Formula; Space group; Functional; Unit cell volume (Z = 2) [Å³]
monoclinic Y₂RhGa₃; #8; PET-OMAD-S (machine-learned potential); 229.5